DFT results

When Y2W2S9 (P-1) is calculated with PBEsol, the density is 5.034 g/cm3, the mean nearest-neighbor separation is 2.348 angstrom, the cell parameter a is 7.915 angstrom, the unit cell dimension b is 8.506 angstrom, the c-axis lattice parameter is 8.545 angstrom and the S-site bond distance averaged over the first neighbor shell is 2.330 angstrom.

When Tb4Ru3Cu (P4/mmm) is calculated with r²SCAN, the density is 10.54 g/cm3, the E_hull (compound itself excluded from the hull) is -13 meV atom⁻¹ and the DOS at EF is 0.38 per eV per atom.

We ran r²SCAN on Mo4ZnAlC2 (P-6m2) and found that its density is 7.865 g/cm3, its mean nearest-neighbor separation is 2.272 angstrom, its cell parameter a is 3.021 angstrom, its c-axis lattice parameter is 13.36 angstrom and its average distance from the Al site to its 12 nearest neighbors is 2.895 angstrom.

We ran a learned potential on a-Al0.54Sc0.23Si0.23O1.615 and found that its density is 2.968 g/cm3, its atomic number density is 81.711 atoms/nm³ and its average cation coordination number is 4.663.

We ran r2SCAN+U on B-site ordered inverse spinel NiFe2O4 (P4122) and found that its density is 5.34 g/cm3 and its E_hull (compound itself excluded from the hull) is -32 meV atom⁻¹. When NiFe2O4 (spinel, Fd-3m) is measured, the density is 5.38 g/cm³ (X-ray density).

We ran r²SCAN on Cr16SiC4 (C2/m) and found that its density is 6.66 g/cm3.

When NaSn2As2 (R-3m) is calculated with rev-vdW-DF2, the density is 5.21 g/cm3, the E_hull (compound itself excluded from the hull) is -22 meV atom⁻¹ and the DOS at EF is 0.34 per eV per atom.

We ran r2SCAN+U on Li2MnSi2O6 (Fdd2) and found that its density is 2.90 g/cm3 and its E_hull (compound itself excluded from the hull) is 14 meV atom⁻¹.

We ran r²SCAN on AgZn2InS4 (I-4) and found that its density is 4.58 g/cm3, its E_hull (compound itself excluded from the hull) is 13 meV atom⁻¹ and its cohesive energy is 3.26 eV per atom.

We ran r2SCAN+rVV10 on chalcopyrite ZnSnAs2 (I-42d) and found that its density is 5.55 g/cm3, its E_hull (compound itself excluded from the hull) is -98 meV atom⁻¹ and its cohesive energy is 3.07 eV per atom. Experiment gives ZnSnAs2 (I-42d) a density of 5.53 g/cm³ (298 K, pycnometry).

When a-Hf0.59Ti0.31Si0.1O2 is calculated with r2SCAN+rVV10 (remark: a learned potential made the glass), the density is 7.07 g/cm3.

We ran vdW-DF-cx on Bi3Sb (R3m) and found that its density is 9.26 g/cm3 and its DOS at EF is 0.09 per eV per atom.

When LiVO3 (Pca21) is calculated with r2SCAN+U, the density is 3.00 g/cm3 and the E_hull (compound itself excluded from the hull) is -4 meV atom⁻¹. When LiVO3 (C2/c) is measured, the density is 3.005 g/cm³ (single crystal, Archimedes).

We ran r²SCAN on LaAgIn2 (I4/mmm) and found that its density is 7.75 g/cm3, its E_hull (compound itself excluded from the hull) is 38 meV atom⁻¹, its cohesive energy is 3.38 eV per atom and its DOS at EF is 0.44 per eV per atom.

When CaCu2Te2 (P-3m1) is calculated with r2SCAN+rVV10, the density is 5.98 g/cm3, the E_hull (compound itself excluded from the hull) is 87 meV atom⁻¹ and the cohesive energy is 3.81 eV per atom.

We ran r2SCAN+rVV10 on a-Sn0.52In0.48O1.76 (remark: a learned potential made the glass) and found that its density is 6.70 g/cm3.

When Pd2AgAu (R3m) is calculated with r²SCAN, the density is 13.35 g/cm3, the E_hull (compound itself excluded from the hull) is 55 meV atom⁻¹, the cohesive energy is 3.67 eV per atom and the DOS at EF is 0.70 per eV per atom.

We ran HSE06 on Li2TlAsTe4 (I-42m) and found that its density is 5.280 g/cm3, its mean nearest-neighbor separation is 2.743 angstrom, its cell parameter a is 7.504 angstrom, its c-axis lattice parameter is 8.978 angstrom and its Te-site bond distance averaged over the first neighbor shell is 2.562 angstrom.

We ran r²SCAN on Ti3VC4 (Pm-3m) and found that its density is 5.11 g/cm3, its E_hull (compound itself excluded from the hull) is 28 meV atom⁻¹ and its DOS at EF is 0.29 per eV per atom.

We ran r²SCAN on DyNiCuSi2 (P4/nmm) and found that its density is 7.56 g/cm3, its E_hull (compound itself excluded from the hull) is -10 meV atom⁻¹ and its DOS at EF is 0.29 per eV per atom.

We ran r2SCAN+rVV10 on CaYZnGaAs2O2 (R3m) and found that its density is 5.08 g/cm3, its E_hull (compound itself excluded from the hull) is 117 meV atom⁻¹ and its cohesive energy is 4.77 eV per atom.

We ran r2SCAN+U on Ba2BiCoO5 (Cmc21) and found that its density is 6.61 g/cm3.

When Li2Ti4O9 (P-3c1) is calculated with r²SCAN, the density is 3.85 g/cm3, the E_hull (compound itself excluded from the hull) is 4 meV atom⁻¹ and the cohesive energy is 6.29 eV per atom.

We ran r²SCAN on SrZn2Ge2 (I4/mmm) and found that its density is 5.96 g/cm3.